Calculations on Sc$_{5}$S$_{7}$ in C2/m with linear response in r²SCAN yield an electron-phonon interaction constant λ of 0.24.
Calculations on Cu$_{3}$S$_{4}$ in Fd-3m (spin-orbit: if heavy) with linear response in r²SCAN yield an electron-phonon interaction constant λ of 0.75.
Calculations on BaMg$_{10}$Ag$_{2}$ in Fmmm with linear response in r²SCAN yield an electron-phonon interaction constant λ of 0.37.
Calculations on Ti$_{8}$N$_{7}$ in Fm-3m with linear response in r²SCAN yield an electron-phonon interaction constant λ of 0.89.
With linear response in r²SCAN, we obtain for Zr$_{8}$C$_{2}$N$_{3}$ in C2/m an electron-phonon interaction constant λ of 0.47.
Calculations on Ho$_{4}$Sb$_{3}$ in I-43d with linear response in r²SCAN yield an electron-phonon interaction constant λ of 0.60.